Computed values

Within DFT (r2SCAN), K2CdCl2Br2 (I4/mmm) is found to have a unit cell volume of 444.3 Å³ and a number of formula units Z of 2.
Within DFT (r2SCAN), Heusler Ni2TiGa (Fm-3m) is found to have a unit cell volume of 198.4 Å³, a number of formula units Z of 4 and a volume per atom of 12.40 Å³.
Within DFT-PBEsol, CuPdSr2P2 (P-6m2, No. 187) is found to have a cell volume V (Z = 1) of 124.8 Å³.
Within r²SCAN+D3(BJ)+SOC, SnZnNa2S4 (I-42m, No. 121) is found to have a conventional cell volume of 389.0 Å³ and a number of atoms in the cell of 16.
Sn2GeSiO8 (C2, No. 5) was studied in MACE-MPA-0 (machine-learned potential), where its cell volume (24 atoms) equals 436.5 Å³.
Zr2N (P4_2/mnm, No. 136) was studied in rev-vdW-DF2, where its unit cell volume (Z = 2) equals 97.41 Å³.
Within PET-OMat-S (machine-learned potential), MgSiO3 post-perovskite (Cmcm) is found to have a volume of the conventional unit cell of 168.2 Å³ and a number of atoms in the cell of 20.
Within SevenNet-l3i5+D3(BJ) (machine-learned potential), BiSeCl (Pmmn) is found to have a unit-cell volume of 175.4 Å³, a number of formula units Z of 2 and a volume per atom of 29.23 Å³.
GaAlBi2 (Cm) was studied in MACE-MPA-0 (machine-learned potential), where its unit-cell volume equals 791.6 Å³ and its number of formula units Z equals 6.
GaInN2 (P3m1, No. 156) was studied in PW91, where its unit cell volume equals 55.84 Å³ and its number of formula units Z equals 1.
alumotantite (TaAlO4) was studied in MACE-MPA-0 (machine-learned potential), where its cell volume V (Z = 4) equals 248.0 Å³.
Within PBE+D3(BJ), 1T-SnSe2 (P-3m1) is found to have a unit cell volume (3 atoms) of 76.72 Å³ and a volume per atom of 25.57 Å³.
Within DFT (r2SCAN), InCuPtSc (F-43m, No. 216) is found to have a cell volume V of 271.0 Å³ and a number of formula units Z of 4.
Within DFT-PBE, TaC (P3m1, No. 156) is found to have a unit cell volume (Z = 5) of 140.8 Å³.
ThLiNSe (R-3m, No. 166) was studied in optPBE-vdW, where its unit cell volume (hexagonal axes, Z = 6) equals 465.8 Å³.
NiLaIO6 (P312, No. 149) was studied in DFT (r2SCAN), where its cell volume (Z = 1) equals 120.9 Å³.